wurtzite AlP (P63mc)
functional: GGA-PBE
cell volume V (Z = 2): 83.44 Å³

Nb₂ScLuO₈ (#3)
functional: r²SCAN
conventional cell volume: 144.4 Å³
number of atoms in the cell: 12

Sc₄CSe₂S (#65)
functional: LDA
unit cell volume (Z = 2): 271.9 Å³

InLaNa₂Te₄ (#10)
functional: GGA-PBEsol
unit cell volume (Z = 1): 254.3 Å³

Cu₃MgSc₂ (#164)
functional: r²SCAN
unit cell volume (Z = 2): 196.2 Å³

B2 InTe
functional: r²SCAN
volume of the conventional unit cell (2 atoms): 57.39 Å³

ZnCoO₅P (#2)
functional: r2SCAN+U
conventional cell volume: 173.4 Å³
number of formula units Z: 2

Hg2SnPbAs4 (I-42m)
functional: TM
volume of the conventional unit cell (16 atoms): 462.3 Å³

Cd₅SeTe₄ (#82)
functional: bond-order (force field)
cell volume: 653.1 Å³
number of formula units Z: 2
volume per atom: 32.66 Å³

KMnAs (P4/nmm)
functional: GGA-PBE
cell volume: 151.5 Å³
number of atoms in the cell: 6

Fe₂Cs₃Cl₉ (#164)
functional: r2SCAN+U
unit cell volume: 401.9 Å³
number of atoms in the cell: 14

AlCoVLi (#216)
functional: GGA-PBEsol
unit-cell volume: 185.7 Å³
number of formula units Z: 4
volume per atom: 11.61 Å³

PdLa₂ (#12)
functional: r²SCAN
conventional cell volume: 364.8 Å³
number of atoms in the cell: 12

ZnCoZrSc (#99)
functional: PET-OMat-S (machine-learned potential)
conventional cell volume: 69.10 Å³
number of formula units Z: 1

AuTa (#67)
functional: PET-MAD-S 1.6 (machine-learned potential)
remark: doubtful: it relaxed to a cell whose proportions differ from the given one's by over 8%
unit cell volume: 141.1 Å³
number of atoms in the cell: 8

TaSe₂ (#166)
functional: optB88-vdW
cell volume (hexagonal axes): 209.2 Å³
number of atoms in the cell: 9

zinc-blende SiGe (F-43m)
functional: rSCAN
cell volume: 171.4 Å³
number of atoms in the cell: 8

ordered Sr₀.₅Ca₀.₅Si₂ (#119)
functional: PET-OMat-S (machine-learned potential)
cell volume V: 264.0 Å³
number of atoms in the cell: 12

GaLuRb₂Br₃Cl₃ (#1)
functional: PET-OMAD-S (machine-learned potential)
conventional cell volume: 320.4 Å³
number of atoms in the cell: 10

NaBO₂ (#14)
functional: r²SCAN
cell volume V: 176.3 Å³
number of formula units Z: 4

SrSnNb2O6 (P4/mmm)
functional: MACE-MPA-0 (machine-learned potential)
volume of the conventional unit cell (Z = 1): 137.0 Å³
volume per atom: 13.70 Å³

IrHfLiSi (#216)
functional: HSE06
unit cell volume (Z = 4): 229.7 Å³

NbB2 (Cmmm)
functional: GGA-PBEsol
unit cell volume: 54.38 Å³
number of atoms in the cell: 6

NiPtIr₂Si₄ (#38)
functional: GGA-PBEsol
volume of the conventional unit cell: 210.2 Å³
number of formula units Z: 2
volume per atom: 13.14 Å³